r2SCAN+rVV10 gives Ba2P3Pt (space group P2_1/c, no. 14) a product of resistivity and electron mean free path along the least favourable axis of 77.6 ×10⁻¹⁶ Ω m².

r2SCAN predicts that Ca5SnZn2 (space group I4/mcm, no. 140) has a product of resistivity and electron mean free path along the least favourable axis of 38.7 ×10⁻¹⁶ Ω m² and a current spin polarisation P of 10 %.

r2SCAN gives Mg2In3Ga4 (space group P-1) a product of resistivity and electron mean free path along the least favourable axis of 17.8 ×10⁻¹⁶ Ω m².

r2SCAN gives Hf2NTaZr (space group P4/mmm, no. 123) a product of resistivity and electron mean free path along the least favourable axis of 12.8 ×10⁻¹⁶ Ω m².

r2SCAN gives CaLa5 (space group P-62m, no. 189) a product of resistivity and electron mean free path along the least favourable axis of 35.6 ×10⁻¹⁶ Ω m².

r2SCAN predicts that CaGa4NiPd2 (space group R-3m, no. 166) has a product of resistivity and electron mean free path along the least favourable axis of 34.9 ×10⁻¹⁶ Ω m².

r2SCAN predicts that AlAuTiZn (space group Pmmm, no. 47) has a product of resistivity and electron mean free path along the least favourable axis of 22.9 ×10⁻¹⁶ Ω m².

r2SCAN gives CuGa2Pd4Y (space group R-3m, no. 166) a product of resistivity and electron mean free path along the least favourable axis of 15.4 ×10⁻¹⁶ Ω m².

r2SCAN predicts that AuC2GaMn4 (space group P-6m2, no. 187) has a product of resistivity and electron mean free path along the least favourable axis of 62.3 ×10⁻¹⁶ Ω m².

r2SCAN gives TiNbCu2Si4 (space group P4mm) a product of resistivity and electron mean free path along the least favourable axis of 108 ×10⁻¹⁶ Ω m².

r2SCAN gives C4MoTi3 (space group I4/mmm, no. 139) a product of resistivity and electron mean free path along the least favourable axis of 22.0 ×10⁻¹⁶ Ω m².

r2SCAN gives Au4Ca5Ge (space group P4/mmm, no. 123) a product of resistivity and electron mean free path along the least favourable axis of 25.7 ×10⁻¹⁶ Ω m².

r2SCAN gives Au4Pd3Zn (space group C2/m, no. 12) a product of resistivity and electron mean free path along the least favourable axis of 18.1 ×10⁻¹⁶ Ω m².

r2SCAN predicts that B2FeNb2 (space group Immm, no. 71) has a product of resistivity and electron mean free path along the least favourable axis of 15.1 ×10⁻¹⁶ Ω m² and a current spin polarisation P of 20 %.

r2SCAN gives SrIrIn3 (space group P21/m) a product of resistivity and electron mean free path along the least favourable axis of 31.3 ×10⁻¹⁶ Ω m².

r2SCAN predicts that LaMg2Si2 (space group I4/mmm) has a product of resistivity and electron mean free path along the least favourable axis of 28.7 ×10⁻¹⁶ Ω m².

r2SCAN predicts that EuGeRu (space group P4/nmm, no. 129) has a product of resistivity and electron mean free path along the least favourable axis of 41.7 ×10⁻¹⁶ Ω m² and a current spin polarisation P of 76 %.

r2SCAN predicts that SrCa2AlO (space group P4/mmm) has a product of resistivity and electron mean free path along the least favourable axis of 104 ×10⁻¹⁶ Ω m².

r2SCAN predicts that In3Pd2Sr (space group C2/m, no. 12) has a product of resistivity and electron mean free path along the least favourable axis of 37.0 ×10⁻¹⁶ Ω m².

r2SCAN gives PdSrZn2 (space group Cmcm, no. 63) a product of resistivity and electron mean free path along the least favourable axis of 24.7 ×10⁻¹⁶ Ω m².